First-principles data

Mg8Ni2Pt [C2/m]
functional: r2SCAN
volume-normalised absorption cross-section of a small spherical particle in water over 400–700 nm: 15 μm²/μm³
volume-normalised absorption cross-section of a small spherical particle in water over 700–1350 nm: 4.3 μm²/μm³

intermetallic MnRh₁₂Ir₃ [P4/mmm], 193Ir Mössbauer spectrum
functional: r2SCAN
mean isomer shift δ with respect to metallic iridium: 0.70 mm/s

Sr₂GeN₂F₂ [P3̄m1]
functional: TASK
electron effective mass: 1.15 m_0

Ca₂OTe [P4/nmm]
functional: r2SCAN
average Ca Bader charge: 1.51 e
average O Bader charge: -1.52 e
average Te Bader charge: -1.49 e

Li₂SbAsS₄ [Imma]
functional: r2SCAN
average volume of lithium atoms by Bader partitioning: 3.8 Å3
average volume of antimony atoms by Bader partitioning: 19.0 Å3
average volume of arsenic atoms by Bader partitioning: 15.7 Å3
average volume of sulfur atoms by Bader partitioning: 27.7 Å3

(100)-oriented K₂InCl₅·H₂O surface [Pnma], Cl-terminated, with O beneath, from the bulk band edges
functional: r2SCAN
surface ionization energy: 7.92 eV

CaMgCoF6 [P-31c]
functional: r²SCAN+U
bulk modulus divided by modulus of rigidity: 2.33
longitudinal wave speed c_L: 6.16 km/s
sound velocity v_T (shear mode): 3.22 km/s
average elastic wave velocity v_m: 3.60 km/s
Debye temp.: 458 K
amorphous limit of the lattice thermal conductivity: 1.3 W/m-K

Ga₄AsP₃ [P4̄3m]
functional: r2SCAN
bulk modulus divided by modulus of rigidity: 1.51
longitudinal wave speed c_L: 5.94 km/s
sound velocity v_T (shear mode): 3.52 km/s
average elastic wave velocity v_m: 3.90 km/s
Debye temp.: 422 K
amorphous limit of the lattice thermal conductivity: 0.95 W/m-K

intermetallic NbRuIrMo [Pmmm]
functional: SevenNet-l3i5 (machine-learned potential)
lowest optical-branch frequency at the BZ center (negative for an imaginary mode): -75.59 cm⁻¹

Ca2ScPd3, (101) film, about 10 Å thick (on the ordered crystal's own axes)
functional: r2SCAN
N(E) within ~0.2 eV of E_F: 0.548 states/eV per atom

RhVO₄ (rhodium orthovanadate) [P4₃]
functional: HSE06
theoretical min. direct gap: 1.68 eV

intermetallic Ir₇Co [Fm3̄m]
functional: r2SCAN
net spin moment: 0.42 μB/atom

intermetallic ScZn₂Sn [P4/mmm]
functional: r2SCAN
shear modulus of elasticity: 55.9 GPa
Young's modulus (Y): 137 GPa
ν: 0.22
crystal density: 6.70 g cm⁻³
bulk modulus B: 82.4 GPa
universal elastic anisotropy (A_U): 0.04

AgZnAl4 [C2/m]
functional: r2SCAN
ε_1 at 633 nm: -35
absorptive part ε_2 of the complex permittivity for 633 nm light: 32

thallium lanthanum terbium selenide Tl₃LaTb₂Se₆ [C2/m]
functional: r²SCAN+rVV10
shortest Tb–Se distance: 2.88 Å
shortest La–Se distance: 2.99 Å
shortest Tl–Se distance: 3.25 Å

CuS3I [P1]
functional: r²SCAN+rVV10
effective hole mass for density of states calculations: 3.6 m_0
effective density of states in the valence band at room temperature: 1.7e+20 cm^-3
ΔE(VB1–VB2): 0.18 eV

radium strontium oxide Ra₄SrO₅ [I4/m]
functional: r2SCAN
average volume per atom: 22.2 Å3/atom

potassium rhodium nitride K₂RhN₂ [P3̄m1]
functional: r2SCAN
CIE L*: 74
CIELAB a* (+ red, − green): -2
b* value: -1
CIELAB chroma C*: 2

intermetallic Ba₂Au₂Zn [Immm]
functional: PBEsol
electrical resistivity at 300 K: 42.4 μΩ·cm

In3Ga2P3Sb2 [R3m]
functional: MACE-MPA-0 (machine-learned potential)
formation energy from the elements: -0.14 eV per atom

CoCr₂GeO₆ [R3]
functional: r²SCAN+U
valence band edge splitting ΔE_v between spin channels: 0.48 eV
width of the fully spin-polarized energy window above the CBM: 0.79 eV

manganese nickel antimonide Mn₃Ni₁₂Sb [P4/mmm]
functional: r2SCAN
Drude plasma energy ħΩ_p: 4.30 eV
r.m.s. Fermi speed: 4.00 ×10⁵ m/s
ρλ: 13.1 ×10⁻¹⁶ Ω m²
lowest plasma frequency ω_p: 3.95 eV
plasma frequency along the direction where it is highest: 4.47 eV
product of resistivity and electron mean free path along the most favourable axis: 11.5 ×10⁻¹⁶ Ω m²

cubic sodium wolframate
functional: r2SCAN
formation energy from the elements: -2.35 eV per atom
expt.: formation enthalpy -369 kcal/mol, or -2.29 eV/atom (298 K)

intermetallic Mg₁₄ZrGa [Amm2]
functional: r2SCAN
formation energy from the elements: -0.01 eV per atom